{"compound": "Y5Ti3N8", "space_group": "R-3m", "method": "HSE06 hybrid DFT", "volume of the conventional unit cell (hexagonal axes, 48 atoms) [Å³]": 588.6}
{"compound": "Pb9Mn3O16", "space_group": "P-4n2", "method": "r2SCAN meta-GGA", "volume of the conventional unit cell (56 atoms) [Å³]": 905.0}